Cu2ZnBr2I2 (P1) / HSE06 / m_e* 0.26 m_e
Ti2V4O9 (P-3c1, trigonal) / r2SCAN+U / m_e* 9.50 m_e
yttrium ruthenate (Fd-3m, cubic) / r2SCAN / m_e* 1.30 m_e
ScInAl2N4 (C2/m) / vdW-DF-cx / m_e* 0.57 m_e